Task: estimate the r²SCAN+rVV10 result for ZnSr2P2 in Cmc21, orthorhombic (300 K).
Answer: median speed (heat carriers along the worst direction) 2.0 km/s and median lifetime (heat carriers along the worst direction) 5.0 ps

Task: estimate the r²SCAN+rVV10 result for PtGeO4 in C2/m (at 300 K).
Answer: median speed (heat carriers along the best direction) 3.4 km/s and median lifetime (heat carriers along the best direction) 27 ps